DFT results

AgRbSiP2 (Cccm) by r²SCAN => magnetic moment 0.00 μB per formula unit
calcium metagermanate (Pbca) by r²SCAN => magnetic moment 0.00 μB per formula unit
Tl2SbF5 (P4mm) by vdW-DF-cx => magnetic moment 0.00 μB per formula unit
Cu2K4Te2S (Pbcn) by r²SCAN => magnetic moment 0.00 μB per formula unit
BaPd2Al (Pmmn) by r²SCAN => magnetic moment 0.00 μB per formula unit
NiBa2TeO6 (R-3m) by r²SCAN+U => magnetic moment 0.00 μB per formula unit
A15 GaNb3 by GGA-PBE => magnetic moment 0.00 μB per formula unit
VMoS2Se2 (P-6m2) by r²SCAN => magnetic moment 0.97 μB per formula unit